When mobile holes (h⁺) in GeAs4Te7 [P-3m1] is calculated with r2SCAN + spin-orbit coupling (remark: The undoped crystal's own electrons and holes change the coefficient by 10 μV/K or more up to 10¹⁸ per cm³ at 300 K, up to 10¹⁹ at 600 K and up to 10²⁰ at 900 K, and the second set's often at heavier doping and lower temperature too. Those values, of which some even have their sign reversed, hang on the gap, and on giving electrons and holes the same relaxation time. r2SCAN usually makes a gap too narrow), the thermopower S with 1e+18 carriers/cm³ at 300 K is 323 uV/K, the thermopower S with 1e+19 carriers/cm³ at 300 K is 250 uV/K and the thermopower S with 1e+20 carriers/cm³ at 300 K is 104 uV/K.
We ran HSE06 + spin-orbit coupling on holes in InAlS2 [C2/c] and found that its thermopower S with 1e+18 carriers/cm³ at 300 K is 573 uV/K, its thermopower S with 1e+19 carriers/cm³ at 300 K is 376 uV/K, its thermopower S with 1e+20 carriers/cm³ at 300 K is 186 uV/K and its thermopower S with 1e+21 carriers/cm³ at 300 K is 48 uV/K.
When mobile holes (h⁺) in Na2LiAlP2 [Cmce] is calculated with r2SCAN + spin-orbit coupling, the thermopower S with 1e+18 carriers/cm³ at 300 K is 643 uV/K, the thermopower S with 1e+19 carriers/cm³ at 300 K is 445 uV/K, the thermopower S with 1e+20 carriers/cm³ at 300 K is 252 uV/K and the thermopower S with 1e+21 carriers/cm³ at 300 K is 87 uV/K.
When mobile holes (h⁺) in beta-gallium(II) sulfide [P6_3/mmc] is calculated with HSE06 + spin-orbit coupling, the thermopower S with 1e+18 carriers/cm³ at 300 K is 497 uV/K, the thermopower S with 1e+19 carriers/cm³ at 300 K is 301 uV/K and the thermopower S with 1e+20 carriers/cm³ at 300 K is 123 uV/K.